Computed values

the Bethe-Salpeter equation (on r2SCAN's bands) run on Sr3Ge2O7 (I4/mmm) finished: lowest singlet exciton binding energy from the Bethe–Salpeter equation = 0.352 eV, singlet–triplet energy gap ΔEST = 47.5 meV, f_osc (first bright exciton, optimal polarization) = 1.5 per nm³, total oscillator strength of the lowest bright exciton = 0.97 per nm³, offset above S1 of the lowest singlet exciton that is not optically dark = 0.000 meV, first bright exciton energy above S1 = 0.000 meV